First-principles data

Q: What does r²SCAN+rVV10 give for C13H13FN2OS (P-1)?
A: The B/G is 1.84, the vl is 3.58 km s⁻¹, the transverse elastic wave velocity vt is 2.01 km s⁻¹, the average elastic wave velocity vm is 2.23 km s⁻¹, the Debye temp. is 305 K and the minimum lattice contribution to the thermal conductivity is 0.89 W m-1 K-1.

Task: estimate the r²SCAN+rVV10 result for the rubidium holmium copper sulfide RbHo2Cu3S5 (Cmcm).
Answer: G-modulus 39 GPa and modulus of elasticity in tension 97 GPa

Q: What does r2SCAN give for the Sc-Pt-Ag-In compound Sc4PtAg2In (R-3m)?
A: The nearest-neighbour Sc–Pt distance is 2.72 angstrom, the nearest-neighbour Sc–Ag distance is 2.85 angstrom and the nearest-neighbour Sc–In distance is 3.04 angstrom.

Task: estimate the SOGGA result for BeHg3Te3S (R3m).
Answer: formation enthalpy -0.17 eV per atom

Q: What does HSE06 give for the rubidium lithium tantalum selenide RbLi2TaSe4 (Ama2)?
A: The theoretical minimum direct band gap is 3.01 eV, the theoretical band gap with SOC is 2.94 eV and the theoretical direct gap Eg,dir with spin-orbit coupling included is 2.98 eV.

Q: What does HSE06 give for a bromine atom occupying a selenium lattice site (Br_Se) in rubidium palladium selenide Rb2Pd3Se4 (Fddd) (remark: further charges may be stable)?
A: The trap level Et − Ev (+/0) is 1.11 eV and the trap depth Ec − Et (+/0) is 0.52 eV.

Task: estimate the PBEsol result for the magnesium tin arsenide MgSnAs2 (Cm) (remark: doubtful: it relaxed to a cell whose proportions differ from the given one's by over 8%).
Answer: volume per atom 27.6 Å³/atom

Q: What does r2SCAN give for Sr2Al2Ge2P (C2/m)?
A: The reflectance at a wavelength of 450 nm is 44 %, the reflectance at a wavelength of 550 nm is 40 %, the reflectance at a wavelength of 633 nm is 42 % and the reflectance at a wavelength of 650 nm is 43 %.

Q: What does r2SCAN give for Sc6GeSb2Se3 (C2/m)?
A: The unscreened free-carrier plasma energy ħω_p is 3.67 eV, the lowest of the three principal unscreened plasma energies is 3.54 eV, the first (lowest) plasmon energy is 17.10 eV, the absorptance averaged over the solar spectrum in the opaque limit is 59 %, the luminous transmittance T_lum for a 10 nm thin film is 37 % and the width of the hyperbolic region is 0.00 eV.

Task: estimate the RPA+ on r²SCAN's orbitals result for migration of the Ga_C–V_C pair in C (diamond-cubic, q=-2, unpaired electrons: 1) (remark: r2SCAN's barrier changed by -0.39 eV from the smaller supercell to the larger, so it may not be converged in the cell's size; r2SCAN's gap at that k-point is only 0.31 eV in one structure, and the RPA is unsure at small gaps; r2SCAN's own value at that k-point differs by 0.51 eV from that with the cell's usual sampling, so the defect's levels disperse or its state differs; The program warned of lost_moment; this method missed its lab check).
Answer: migration energy Em for 3D transport 8.41 eV

Q: What does r2SCAN give for Ag2ZnAsS4 (I-4) (remark: doubtful: the cell's symmetry or starting geometry may have kept it from a lower structure)?
A: The N(E) within ~0.4 eV of EF is 0.303 states/eV per atom.

Q: What does r²SCAN+U give for the barium copper platinum oxide Ba3CuPtO6 (C2/c)?
A: The main component Vzz of the EFG tensor at Cu is -8.65 ×10²¹ V/m², the EFG asymmetry (Cu) is 0.37, the Cu quadrupolar coupling magnitude is 46.0 MHz and the Cu NQR frequency ν_NQR (highest line) is 23.5 MHz.

Q: What does PET-MAD-S 1.6 (machine-learned potential) give for the silver calcium gallium sulfide AgCa2GaS4 (Pmn21) (remark: without LO-TO splitting)?
A: The maximum zone-center phonon frequency (no LO-TO splitting) is 352 cm-1.

Task: estimate the r2SCAN result for V6CN3 (R3).
Answer: unscreened free-carrier plasma energy ħω_p 3.07 eV, lowest of the three principal unscreened plasma energies 2.98 eV, first (lowest) plasmon energy 14.95 eV, −ε1/ε2 at 633 nm 0.14, absorptance averaged over the solar spectrum in the opaque limit 39 % and luminous transmittance T_lum for a 10 nm thin film 20 %

Task: estimate the r²SCAN with HSE06 band edges result for Zn vacancy in Cd3ZnO4 (Pmn21) (in the growth that favours it most) (remark: further charges may be stable).
Answer: formation energy (EF = Eg/2) 4.58 eV

Q: What does HSE06 + SOC give for an In0.75Al0.25P/In0.625Ga0.375As0.1875P0.8125 heterostructure grown on AlP0.5625Sb0.4375(001)?
A: The conduction band offset Ec(second layer) − Ec(first layer) is -0.290 eV, the valence band offset Ev(first layer) − Ev(second layer) is -0.246 eV, the theoretical bandgap of the first layer is 1.967 eV and the theoretical bandgap of the second layer is 1.431 eV.

Q: What does HSE06 give for a terbium atom occupying a zinc lattice site (Tb_Zn) in zinc telluride ZnTe (remark: 4f levels left out)?
A: The trap level Et − Ev (+/-) is 2.17 eV and the trap depth Ec − Et (+/-) is 0.15 eV.

Q: What does r2SCAN give for Ca2Au6Zn9 (P6/mmm)?
A: The Bader partial charge averaged over Ca sites is 1.43 e, the Bader partial charge averaged over Au sites is -0.82 e and the Bader partial charge averaged over Zn sites is 0.23 e.

Q: What does r2SCAN give for ordered TiGe0.5Si0.5 (001) (Pmn21)?
A: The surface energy γ is 1.66 J/m2.

Q: What does r²SCAN+rVV10 give for the sodium lithium iron hydride Na3LiFeH6 (R-3c)?
A: The formation enthalpy is -0.31 eV per atom.

Task: estimate the r2SCAN result for Ba2CuO2Se (P4/mmm).
Answer: ⟨ωph⟩ 188 cm-1, Debye temperature from the mean phonon frequency 361 K, width of the largest phonon bandgap 0 cm-1, ZPVE 35.0 meV atom⁻¹ and gravimetric heat capacity at constant volume (298 K) 0.306 J/(g K)

Q: What does HSE06 give for Cu2CdSiSe4 (Pmn21)?
A: The theoretical minimum direct band gap is 1.57 eV.

Q: What does r2SCAN give for the barium copper scandium sulfide BaCuScS3 (Cmcm) (at 600 K)?
A: The median MFP of heat-carrying phonons is 7.7 nm, the median speed of heat-carrying phonons is 2.7 km s⁻¹ and the median phonon lifetime (heat-carrying modes) is 3.8 ps.

Q: What does r2SCAN give for Ti3InC (Cmcm)?
A: The Im ε_inter at ħω = 3 eV is 13 and the Im ε_inter at ħω = 5 eV is 12.